Simulation summary

Na₂ZnAlF₇ in #74
functional: r²SCAN
distance to the next valence band: 0.47 eV

Ca₅Ge₂As₆ in #55
functional: r²SCAN
distance to the next valence band: 0.00 eV

Bi₄GeSe₇ in #164
functional: r2SCAN+rVV10
distance to the next valence band: 0.09 eV

Tl₃Cd₂SbO₆ in #12
functional: r²SCAN
distance to the next valence band: 0.25 eV

ScAlTeO₆ in #163
functional: r²SCAN
distance to the next valence band: 0.00 eV

C₉H₉NO₂ in #2
functional: r2SCAN+rVV10
distance to the next valence band: 0.20 eV

CaLa₂ThN₄ in #139
functional: r²SCAN
distance to the next valence band: 0.00 eV

CaCO3 in Pnma
functional: r²SCAN
distance to the next valence band: 0.07 eV